## monoclinic AuS [C2/m], holes
HSE06+SOC results
Seebeck coefficient α for a doping density of 1e+18/cm³ at 300 K: 486 μV/K
Seebeck coefficient α for a doping density of 1e+19/cm³ at 300 K: 293 μV/K
Seebeck coefficient α for a doping density of 1e+20/cm³ at 300 K: 140 μV/K
Seebeck coefficient α for a doping density of 1e+21/cm³ at 300 K: 45 μV/K

## tetragonal AlGeLa [I4₁md], electrons
HSE06+SOC results
Seebeck coefficient α for a doping density of 1e+18/cm³ at 300 K: -9 μV/K
Seebeck coefficient α for a doping density of 1e+19/cm³ at 300 K: -12 μV/K
Seebeck coefficient α for a doping density of 1e+20/cm³ at 300 K: -35 μV/K
Seebeck coefficient α for a doping density of 1e+21/cm³ at 300 K: -45 μV/K